Calculations on Ag₂ZnSnTe₂S₂ (Fmm2, orthorhombic) with r²SCAN+rVV10 yield a total spin moment of 0.00 μB/formula unit. Calculations on Ti2FeCo (P4/mmm) with GGA-PBEsol yield a magnetic moment per formula unit of 0.69 μB. With r²SCAN+rVV10, we obtain for Mn₅Ga₆ (Immm, orthorhombic) (remark: another spin order may be lower) a net magnetic moment per formula unit of 16.10 μB. Calculations on CsPt₂Se₃ (R-3m, rhombohedral) with GGA-PBE yield a total magnetic moment of 0.00 μB per formula unit. With HSE06 hybrid DFT, we obtain for EuSrAsI (R3m, rhombohedral) (remark: another spin order may be lower) a net moment per formula unit of 7.01 μB. With optB88-vdW, we obtain for AuBe5-type ZrNi₅ (F-43m, cubic) a total spin moment of 0.00 μB/formula unit. With r2SCAN meta-GGA, we obtain for OsAsSe (P21/c) a total spin moment of 0.00 μB per formula unit. With r2SCAN meta-GGA, we obtain for Li₃WO₃N (R3m, rhombohedral) a total spin moment of 0.00 μB per formula unit. Calculations on Ru₂SiS₄ (Fd-3m, cubic) with r2SCAN meta-GGA yield a total magnetic moment of 0.00 μB per formula unit. With r2SCAN meta-GGA, we obtain for Ta2W17Ir (P4/nmm) a net moment of 0.00 μB/formula unit. Calculations on LiMgPdSn-type VFeCoSi with r2SCAN meta-GGA yield a magnetic moment of 1.98 μB per formula unit. With BEEF-vdW, we obtain for LiMnPO (Pmma, orthorhombic) a net moment of 0.00 μB/formula unit. With r2SCAN meta-GGA, we obtain for SrCa(O₂)₂ (C2/m, monoclinic) a total spin moment of 0.00 μB/formula unit. Calculations on Gd₂In (P6₃/mmc, hexagonal) with r²SCAN+rVV10 yield a magnetic moment of 15.35 μB per formula unit. Calculations on InSiPSe (P63mc) with r²SCAN+rVV10 yield a total spin moment per formula unit of 0.00 μB. With HSE06+D3, we obtain for Cd₂SCl₂ (P-3m1, trigonal) a magnetic moment of 0.00 μB/formula unit. Calculations on MnSn₂ (I4/mcm, tetragonal) with HSE06 hybrid DFT (remark: other calculations of this phase find no net moment) yield a net moment of 3.94 μB per formula unit. With r2SCAN meta-GGA, we obtain for Hf₂WFe₅B₂ (P4/mbm, tetragonal) a magnetic moment per formula unit of 0.00 μB. With r2SCAN meta-GGA, we obtain for HfPd₅Bi₂ (I4/mmm, tetragonal) a net moment of 0.00 μB/formula unit. Calculations on La₂Ru₂Ga₃ (P-1, triclinic) with r2SCAN meta-GGA yield a magnetic moment of 0.00 μB per formula unit. Calculations on MnNiF₄ (Cmmm, orthorhombic) with vdW-DF-C09 yield a magnetic moment of 3.0 μB per formula unit. Calculations on Rb₃NaHf₂S₆ (C2/m, monoclinic) with r2SCAN meta-GGA yield a total spin moment of 0.00 μB/formula unit. With r²SCAN+U, we obtain for Mn₂SiO₄ olivine a magnetic moment of 0.00 μB/formula unit. With r2SCAN meta-GGA, we obtain for Li₂CaVF₈ (I-4, tetragonal) (remark: another spin order may be lower) a net moment of 1.00 μB/formula unit.